1. trisodium oxybromide antiperovskite: DFT-HSE06 computed direct gap Eg^dir 3.44 eV
2. CsTlTe (space group R3m): r²SCAN+rVV10 computed direct gap Eg^dir 1.98 eV
3. Ar₂BiMoF₆ (space group Fm3̄m, No. 225): r²SCAN+U computed direct gap Eg^dir 4.06 eV
4. Cs2CaI2Cl2 (space group I4/mmm): DFT-HSE06 computed direct gap Eg^dir 5.41 eV